Computed values

crystal; symmetry; theory; remark; result
Ga5PNAs2Sb; Cm; DFT (PBEsol); -; unit cell volume (20 atoms) 408.2 Å³
A15 V3Sn; -; BEEF-vdW; -; unit cell volume (8 atoms) 122.6 Å³
MnFePtNi5; Amm2, #38; PET-OMat-S (machine-learned potential); -; unit cell volume (Z = 2) 189.9 Å³
HfZnCuAl; F-43m, #216; MACE-MPA-0 (machine-learned potential); -; "unit cell volume 242.8 Å³; number of atoms in the cell 16"
Ba4CuPdSi6; Fmm2, #42; DFT (PBEsol); -; "unit cell volume 1180 Å³; number of atoms in the cell 48"
AlInSe2; P4/mmm, #123; HSE06 hybrid DFT; -; "unit cell volume 90.91 Å³; number of formula units Z 1"
FeNi4Ge3; P4/mmm, #123; HSEsol; doubtful; "unit cell volume 95.78 Å³; number of formula units Z 1"
Pd2GeSi; Pmn21, #31; DFT-LDA; -; unit cell volume (8 atoms) 119.6 Å³